When V4ZnGeC2 (space group P-6m2, no. 187) is calculated with DFT-r2SCAN, the density of states at the Fermi energy is 0.56 per eV per atom.
We ran r2SCAN+rVV10 on C6H8O4Zn (space group P2/c, no. 13) and found that its principal component of the electric field gradient at the zinc site is 2.56 ×10²¹ V/m², its ηQ(Zn) is 0.39, its magnitude of the Zn quadrupole coupling constant is 7.56 MHz and its maximum zinc nuclear quadrupole resonance (NQR) frequency is 2.21 MHz.
When Hf4Sn2CN (space group P-3m1) is calculated with DFT-r2SCAN, the resistivity–mean free path product along the worst axis is 38.1 ×10⁻¹⁶ Ω m².
When CuMgO2 (space group I41/amd, no. 141) is calculated with DFT-r2SCAN, the mean Cu on-site force constant is 173 N/m, the mean Mg on-site force constant is 199 N/m and the mean O on-site force constant is 176 N/m.
We ran r2SCAN+U+rVV10 on ordered TiI0.5Cl2.5 (space group Amm2, no. 38) and found that its total magnetic moment per atom is 0.00 μB per atom.
When Ni at the Ga position (Ni_Ga) in V2GaC MAX phase (1 in 8) is calculated with HSEsol+SOC, the electronic density of states near the Fermi level (within about 0.4 eV) is 0.405 states/eV per atom.
We ran DFT-r2SCAN on Y8CoNi8Bi7 (space group F-43m, no. 216) and found that its total magnetic moment per atom is 0.00 μB per atom.
When NaBiCoF6 (space group P-31c, no. 163) is calculated with DFT-HSE06, the calculated Eg is 4.96 eV.